Simulation summary

DFT (r2SCAN) run on tetragonal TaVIr₂ (P4/mmm, no. 123) finished: orbital-resolved DOS at EF for Ta 5d (eV⁻¹ per Ta atom) = 0.46, orbital-resolved DOS at EF for V 3d (eV⁻¹ per V atom) = 1.01, orbital-resolved DOS at EF for Ir 5d (eV⁻¹ per Ir atom) = 0.29
DFT (r2SCAN) run on orthorhombic LaRhSb (Pnma, no. 62) finished: orbital-resolved DOS at EF for La 5d (eV⁻¹ per La atom) = 0.55, orbital-resolved DOS at EF for La 4f (eV⁻¹ per La atom) = 0.11, orbital-resolved DOS at EF for Rh 4d (eV⁻¹ per Rh atom) = 0.84, orbital-resolved DOS at EF for Sb 5s (eV⁻¹ per Sb atom) = 0.033, orbital-resolved DOS at EF for Sb 5p (eV⁻¹ per Sb atom) = 0.54
DFT (r2SCAN) run on Ta2Nb10InSn3 (Pmmm) finished: orbital-resolved DOS at EF for Ta 5d (eV⁻¹ per Ta atom) = 1.30, orbital-resolved DOS at EF for Nb 4d (eV⁻¹ per Nb atom) = 1.49, orbital-resolved DOS at EF for In 5s (eV⁻¹ per In atom) = 0.032, orbital-resolved DOS at EF for In 5p (eV⁻¹ per In atom) = 0.48, orbital-resolved DOS at EF for Sn 5s (eV⁻¹ per Sn atom) = 0.037, orbital-resolved DOS at EF for Sn 5p (eV⁻¹ per Sn atom) = 0.33
DFT (r2SCAN) run on orthorhombic ScRh₂Si (Cmcm, no. 63) finished: orbital-resolved DOS at EF for Sc 3d (eV⁻¹ per Sc atom) = 0.37, orbital-resolved DOS at EF for Rh 4d (eV⁻¹ per Rh atom) = 0.41, orbital-resolved DOS at EF for Si 3p (eV⁻¹ per Si atom) = 0.24